First-principles data

LaScO3/Pb0.5Sr0.5ZrO3 heterostructure (substrate: Pb0.5Sr0.5ZrO3(001)) by a dielectric-dependent hybrid + spin-orbit coupling => hole barrier from LaScO3 into Pb0.5Sr0.5ZrO3 -0.704 eV, theoretical energy gap of LaScO₃ 6.066 eV, theoretical energy gap of Pb0.5Sr0.5ZrO3 4.310 eV